1. Ca3YCu4O8 (calcium yttrium copper oxide) (space group I4/mmm, no. 139): r2SCAN transparency bandwidth above the lowest plasmon energy 0.00 eV, spectral width of the hyperbolic region 1.07 eV, metric chroma (C*) 30, perceptual lightness L* 51, a* 26, CIE 1976 colour parameter b* 15